zincite (zinc monoxide), +1.2% biaxial strain in the (10-10) plane by rigid-ion Morse (force field) => softest optical mode frequency at q = 0 (negative if unstable) 106.3 cm-1
film of Ti (0001) [P6_3/mmc] on AgCuS (001) [Cmcm] by r²SCAN+rVV10 (remark: this method failed a lab check: work of separation) => ideal work of separation (W_sep) 3.71 J/m²